{"formula": "MoTaRbSe4", "sg": "Pmm2", "xc": "DFT-HSE06", "calculated least direct gap [eV]": 1.56, "calculated band gap with spin-orbit coupling [eV]": 1.35}